Task: estimate the DFT (r2SCAN) result for rhombohedral Ca3MoO6 (R-3).
Answer: magnetic moment 0.00 μB per atom

Task: estimate the DFT (r2SCAN) result for triclinic CsMo2Na3O20U4 (P-1).
Answer: occupation n_5p per Cs atom 6.0, band center ε_5p − E_VBM of occupied Cs states -6.70 eV, occupation n_6d per U atom 1.7, band center ε_6d − E_VBM of occupied U states -3.52 eV, occupation n_5f per U atom 2.5 and band center ε_5f − E_VBM of occupied U states -1.99 eV

Task: estimate the hybrid DFT (HSE06) result for monoclinic AlCuSSe (Cc).
Answer: theoretical VBM–CBM gap 2.70 eV

Task: estimate the DFT (r2SCAN) result for the Sr 3d core level of tetragonal SrSnO3 (I4/mcm) (reference: strontium, in space group 225).
Answer: core-level binding energy referenced to the VBM 131.30 eV, core-electron binding energy shift (ΔCEBE) -2.90 eV, initial-state contribution to the core-level shift -4.66 eV and BE shift due to core-hole screening 1.75 eV

Q: What does r2SCAN+rVV10 give for monoclinic nickel phosphorus triselenide (NiPSe3) (C2/m) (biaxial ε_∥ = +3.6%, (001) plane) (remark: not the ground state)?
A: The distance from selenium to the furthest atom in its first coordination sphere is 2.236 Å and the ε_⊥ (normal to the (001) plane) is -1.629 %.

Task: estimate the DFT (r2SCAN) result for orthorhombic Cu2FeSe4 (Imma).
Answer: partial DOS of Cu 3d states at E_F per eV and Cu atom 0.26, partial DOS of Fe 3d states at E_F per eV and Fe atom 0.50 and partial DOS of Se 4p states at E_F per eV and Se atom 0.49

Q: What does DFT (r2SCAN) give for cubic Fe6SbY12 (Im-3)?
A: The average volume per atom is 25.1 Å³/atom.

Q: What does DFT (r2SCAN) give for hexagonal AlN2Ti3 (P63/mmc)?
A: The occupation n_3p per Al atom is 2.3, the centre of gravity of the occupied Al 3p states with respect to the Fermi energy is -2.94 eV, the occupation n_3d per Ti atom is 2.7, the centre of gravity of the occupied Ti 3d states with respect to the Fermi energy is -2.92 eV, the occupation n_2p per N atom is 4.1 and the centre of gravity of the occupied N 2p states with respect to the Fermi energy is -5.56 eV.

Q: What does r2SCAN+U give for monoclinic InNiO6Sr3 (C2/c)?
A: The average volume per atom is 13.6 Å³/atom.

Q: What does r2SCAN+rVV10 with HSE06 band edges give for a missing Se atom (v_{Se}) in monoclinic BaSe4Sn2Sr (P2/m) (Wyckoff position 2n (0.26, 0.5, 0.26)) (remark: further charges may be stable; By its imaginary polar vibration the perfect crystal would distort at 0 K, and these numbers are for the undistorted form)?
A: The E(0/2+) - E_VBM is 0.99 eV and the E_CBM - E(0/2+) is 0.56 eV.

Q: What does DFT (r2SCAN) give for ψ-Au3In2?
A: The theoretical VBM–CBM gap is 0.00 eV.

Q: What does DFT (r2SCAN) give for Li2O (Pnma) (at 300 K)?
A: The lattice thermal conductivity along the a axis is 4.1 W/(m K), the κ_L along b is 4.0 W/(m K) and the lattice thermal conductivity along the c axis is 3.7 W/(m K).